HSE06 gives Li2Al2SSe3 (C2, No. 5) a theoretical bandgap energy of 4.06 eV.
r2SCAN gives VAs (P63/mmc) a heat of formation of -0.55 eV atom⁻¹.
r2SCAN+U gives Y2FeIrO7 (Imma) a magnitude of the Fe spin magnetic moment with spin-orbit coupling of 3.93 Bohr magnetons, a magnitude of the Ir spin magnetic moment with spin-orbit coupling of 0.73 Bohr magnetons and a total spin moment (SOC included) of 3.12 μB per formula unit.
r2SCAN gives SrAl (I4/mmm) an average DOS within approximately ±0.2 eV of the Fermi level of 0.641 states/eV per atom.
r2SCAN gives Na2PtTeO6 (P-31c, No. 163) a heat of formation of -1.33 eV atom⁻¹.
r2SCAN gives a La atom occupying a Sr lattice site (La_Sr) in CsSrCO3F (Amm2, No. 38) (1 in 4) (remark: doubtful) a total spin magnetic moment of the cell of 0.188 Bohr magnetons and a maximum site-projected spin moment of 0.163 Bohr magnetons.
r2SCAN gives Ba5In (C2/m) a maximum ρλ over the transport axes of 106 ×10⁻¹⁶ Ω m².
HISS predicts that the (110) facet of Ti5Te4 (I4/m, No. 87) (14.3 Å film) has an average DOS within approximately ±0.2 eV of the Fermi level of 0.454 states/eV per atom.
r2SCAN+D3(BJ) gives P substituting for S in ZrVS2Se2 (P-3m1) (1 in 8) (remark: doubtful: the cells may differ in a second way, such as a distortion that only some of them made, so their differences needn't come from the stated change) an average DOS within approximately ±0.4 eV of the Fermi level of 0.392 states/eV per atom, a spin polarization near the Fermi level of 38.46 %, a total spin magnetic moment of the cell of 4.114 Bohr magnetons and a maximum site-projected spin moment of 1.435 Bohr magnetons.
LAK predicts that W3Te5S (Cm, No. 8) (remark: doubtful: it includes the strain energy of another functional's geometry) has a heat of formation of -0.10 eV atom⁻¹.
G₀W₀@r2SCAN, with spin-orbit coupling where it matters, at 300 K gives SrPbSeS (P4/mmm, No. 123) a hole DOS effective mass (G0W0) of 0.21 m0.
r2SCAN predicts that LaY(PO4)2 (P-3m1, No. 164) has a n(P 3p) per atom summed over filled states of 1.0, a normalized first moment of the occupied P 3p projected density of states about the VBM of -4.84 eV, a n(O 2p) per atom summed over filled states of 5.0 and a normalized first moment of the occupied O 2p projected density of states about the VBM of -2.50 eV.